First-principles data

Nb5Bi4 in I4/m was studied in r2SCAN meta-GGA, where its E_hull equals 20 meV per atom, its cohesive energy (E_coh) equals 4.63 eV/atom, its density of states at the Fermi level equals 0.49 per eV per atom, its Sommerfeld parameter γ from the bare DOS at E_F equals 10.35 mJ/(mol K²), its density ρ equals 10.46 g/cc and its ΔH_f (incl. SOC) equals -0.005 eV/atom.